DFT results

compound; space group; functional; result
BaSr3In4N4; I4mm, no. 107; SG4; "cell volume 504.5 Å³; number of formula units Z 2; volume per atom 21.02 Å³"
NaCuHf2Se5; Cmcm, no. 63; r²SCAN; "cell volume 852.8 Å³; number of formula units Z 4"
GaSc2In3N6; P3m1, no. 156; r²SCAN; cell volume (12 atoms) 140.0 Å³
AlGe2Se; R-3m, no. 166; r2SCAN+rVV10; "cell volume (hexagonal axes) 571.9 Å³; number of atoms in the cell 24"
K2Al2As2O7; P3, no. 143; r2SCAN+rVV10; "cell volume 621.7 Å³; number of formula units Z 3"
BaCrHfO6; P-1; r²SCAN; cell volume (Z = 8) 1029 Å³
LiCuSc2Se4; I-42m, no. 121; vdW-DF2; "cell volume 435.2 Å³; number of atoms in the cell 16; volume per atom 27.20 Å³"
Pr2PdO4; I4/mmm; r²SCAN; "cell volume 202.9 Å³; number of formula units Z 2"
Ge3Si5; I-42m, no. 121; HSE06; "cell volume 336.8 Å³; number of atoms in the cell 16"
YGa3Cu4O8; C2/m, no. 12; SevenNet-l3i5 (machine-learned potential); "cell volume 396.2 Å³; number of atoms in the cell 32"
NaSbTe2; C2/c; HSE06; "cell volume (Z = 4) 532.1 Å³; volume per atom 33.25 Å³"
Pd3MgCu2; P-3m1; PBEsol; "cell volume 83.62 Å³; number of atoms in the cell 6"
V6CoRh; Pm-3, no. 200; r²SCAN; "cell volume 103.2 Å³; number of formula units Z 1; volume per atom 12.90 Å³"
CdZn2TeSe2; Cm; LDA; cell volume (Z = 2) 304.6 Å³
Co4HfZrSi4; C2/m, no. 12; PBE; "cell volume 268.8 Å³; number of formula units Z 2; volume per atom 13.44 Å³"
SrGaTaSe5; C2/c; SevenNet-l3i5 (machine-learned potential); cell volume (32 atoms) 879.8 Å³
Mg15Al2N2; P3m1, no. 156; r²SCAN; "cell volume (Z = 2) 748.6 Å³; volume per atom 19.70 Å³"
Zn3(AsO4)(BO3); Pna2_1, no. 33; r²SCAN; "cell volume (Z = 4) 529.9 Å³; volume per atom 11.04 Å³"
TaNb3P4; Pmm2, no. 25; r²SCAN; "cell volume 127.0 Å³; number of formula units Z 1"
Au5Si; P-62m, no. 189; SOGGA11; "cell volume 103.1 Å³; number of formula units Z 1; volume per atom 17.18 Å³"
TaW8; P-3m1, no. 164; r²SCAN; "cell volume (9 atoms) 144.8 Å³; volume per atom 16.09 Å³"
SrOs2O6; C2/m; r²SCAN; cell volume (36 atoms) 464.0 Å³
CsLuSiS4; P2_1/c, no. 14; HSEsol; "cell volume 719.6 Å³; number of atoms in the cell 28"
KRbY2Cd2As4; Cm; PET-MAD-S 1.6 (machine-learned potential); "cell volume 544.5 Å³; number of atoms in the cell 20"